Mn6Rh7Ga16 [Fm-3m] by PBE -> unit cell volume (Z = 4) 1795 Å³